Simulation summary

## Ti2Mn4Zn3C3 in C2/c
r2SCAN results
unit cell volume: 576.5 Å³
number of formula units Z: 4

## SrGaO in C2/m
r2SCAN results
unit cell volume: 477.8 Å³
number of formula units Z: 8

## zinc-blende SiGe in F-43m
GFN1-xTB (tight binding) results
unit cell volume (8 atoms): 185.2 Å³

## 2H-copper indium oxide
PBEsol results
unit cell volume: 109.5 Å³
number of formula units Z: 2

## SiZr2TiO8 in Pmm2
MACE-MPA-0 (machine-learned potential) results
unit cell volume (Z = 1): 130.0 Å³

## CdC2Br2 in R-3m
r²SCAN+D4 results
unit cell volume (hexagonal axes): 1008 Å³
number of formula units Z: 9

## Sr2BN2I in P21/m
r2SCAN results
unit cell volume: 579.6 Å³
number of formula units Z: 4
volume per atom: 24.15 Å³

## SrIF (strontium fluoride iodide) in P4/nmm
PBE results
unit cell volume (Z = 2): 181.9 Å³
volume per atom: 30.31 Å³

## BaSnN2 in I-42d
PBEsol results
unit cell volume: 289.8 Å³
number of atoms in the cell: 16

## W6P5N in P-62m
SevenNet-l3i5 (machine-learned potential) results
unit cell volume (12 atoms): 161.6 Å³

## Sn3SiGe2N8 in Cm
SevenNet-l3i5+D3(BJ) (machine-learned potential) results
unit cell volume: 320.9 Å³
number of formula units Z: 2

## cubic gallium monophosphide
r2SCAN results
unit cell volume: 162.0 Å³
number of formula units Z: 4